Compound & Space group & Case & Theory & Bulk elastic modulus [GPa] \\
\hline
Bi2O2Se & I4/mmm & at 10 GPa & DFT (PBEsol) & 135 \\